Computed values

formula; symmetry; functional; result
InZr3N5; P-1; r2SCAN meta-GGA; "unit cell volume (Z = 4) 484.9 Å³; volume per atom 13.47 Å³"
BaAsS2; P21/c; r2SCAN+rVV10; "unit cell volume (Z = 4) 442.2 Å³; volume per atom 27.64 Å³"
AuTi3Sb5; P6_3/mcm, no. 193; r2SCAN+rVV10; "unit cell volume 381.1 Å³; number of atoms in the cell 18; volume per atom 21.17 Å³"
B20 nickel monosilicide; -; r2SCAN meta-GGA; "unit cell volume 88.96 Å³; number of atoms in the cell 8"
Co4Pt3; I4/mmm; r2SCAN meta-GGA; "unit cell volume 180.2 Å³; number of atoms in the cell 14"
PbSn3In4; C222, no. 21; HISS; "unit cell volume 436.3 Å³; number of atoms in the cell 16"
Pt2STe; R3m, no. 160; PBE+D3(BJ); "unit cell volume (hexagonal axes) 234.6 Å³; number of formula units Z 3"
Zr2Ni3Ga5; Cmc21; r2SCAN meta-GGA; unit cell volume (Z = 4) 598.0 Å³